When Pm-3m PdCu3(110) on F-43m CdS(110) is calculated with r²SCAN+rVV10, the smallest cross-interface atomic separation is 2.25 Å and the dipole potential step across the interface is -0.69 eV.

When TiIrHgAl (space group No. 216) is calculated with PBEsol, the DOS within ~0.2 eV of E<sub>F</sub> is 0.518 states/eV per atom, the mean magnitude of the group velocity on the Fermi surface is 2.501 10⁵ m/s, the elastic stiffness constant C<sub>11</sub> is 165.7 GPa, the elastic stiffness constant C<sub>12</sub> is 178.6 GPa and the elastic stiffness constant C<sub>44</sub> is 47.60 GPa.